{"formula": "HfZrC2", "sg": "P4/mmm", "xc": "PET-OMAD-S (machine-learned potential)", "cell volume [Å³]": 49.95, "number of formula units Z": 1}
{"formula": "ZnCd2CaS4", "sg": "R3m", "xc": "HSE06 hybrid DFT", "cell volume (hexagonal axes, 24 atoms) [Å³]": 608.4}
{"formula": "Ga3AlAsSb3", "sg": "Pmm2", "xc": "r2SCAN meta-GGA", "cell volume [Å³]": 218.4, "number of formula units Z": 1}
{"formula": "CsB2C6", "sg": "Amm2", "xc": "DFT (PBE)", "cell volume (Z = 2) [Å³]": 284.0, "volume per atom [Å³]": 15.78}
{"formula": "GaSc2KO5", "sg": "P63/mmc", "xc": "HSE06 hybrid DFT", "cell volume (Z = 2) [Å³]": 220.1}
{"formula": "Cu2GeS3", "sg": "Cm", "xc": "PET-OMAD-S (machine-learned potential)", "cell volume (12 atoms) [Å³]": 215.1, "volume per atom [Å³]": 17.93}
{"formula": "BaLi2Te2", "sg": "P-3m1", "xc": "DFT (PBE)", "cell volume (5 atoms) [Å³]": 157.8}
{"formula": "RhBaSi3", "sg": "I4mm", "xc": "DFT-LDA", "cell volume [Å³]": 185.4, "number of formula units Z": 2, "volume per atom [Å³]": 18.54}
{"formula": "V16Sn4O47Se", "sg": "P1", "xc": "r2SCAN meta-GGA", "cell volume [Å³]": 1017, "number of atoms in the cell": 68, "volume per atom [Å³]": 14.96}
{"formula": "GaInTe2", "sg": "I222", "xc": "MACE-MPA-0 (machine-learned potential)", "cell volume [Å³]": 500.6, "number of formula units Z": 4}
{"formula": "CsCoCrSe3", "sg": "Cmcm", "xc": "r2SCAN+rVV10", "cell volume (Z = 4) [Å³]": 605.0}
{"formula": "ordered PtSi0.75Ge0.25", "sg": "Pm", "xc": "HISS+SOC", "cell volume (8 atoms) [Å³]": 120.3}
{"formula": "Zr4Ta3TiGe4", "sg": "I-42m", "xc": "r2SCAN+SOC", "cell volume [Å³]": 443.9, "number of atoms in the cell": 24}
{"formula": "Sn2Se3", "sg": "C2/m", "xc": "HSE06+D3(BJ)", "cell volume [Å³]": 245.5, "number of formula units Z": 2, "volume per atom [Å³]": 24.55}
{"formula": "Zr6AlSn", "sg": "P4/mmm", "xc": "PET-OMAD-S (machine-learned potential)", "cell volume (8 atoms) [Å³]": 166.6}
{"formula": "ZnIn6GeN8", "sg": "P-42m", "xc": "DFT (PBEsol)", "cell volume (16 atoms) [Å³]": 230.7}
{"formula": "Ba2LiAg3In2Ge2", "sg": "Pmm2", "xc": "PET-OMat-S (machine-learned potential)", "cell volume [Å³]": 257.6, "number of atoms in the cell": 10}
{"formula": "Pt6Rh2CoSc3", "sg": "C2/m", "xc": "r2SCAN meta-GGA", "remark": "doubtful", "cell volume [Å³]": 367.9, "number of formula units Z": 2}
{"formula": "Al3BAs4", "sg": "P-43m", "xc": "DFT (PBE)", "cell volume (8 atoms) [Å³]": 167.7, "volume per atom [Å³]": 20.97}
{"formula": "TlAgScMg", "sg": "F-43m", "xc": "DFT-LDA", "cell volume [Å³]": 307.8, "number of atoms in the cell": 16}
{"formula": "W7Se6S8", "sg": "P-62c", "xc": "r2SCAN+rVV10", "cell volume (42 atoms) [Å³]": 840.8, "volume per atom [Å³]": 20.02}
{"formula": "Si2C", "sg": "I-4m2", "xc": "r2SCAN+rVV10", "cell volume (Z = 4) [Å³]": 155.8}
{"formula": "WCd3S6", "sg": "Fm-3m", "xc": "PET-OMAD-S (machine-learned potential)", "cell volume (Z = 4) [Å³]": 910.2}
{"formula": "Sc4B3Bi", "sg": "Cm", "xc": "r2SCAN meta-GGA", "cell volume (Z = 20) [Å³]": 2686, "volume per atom [Å³]": 16.79}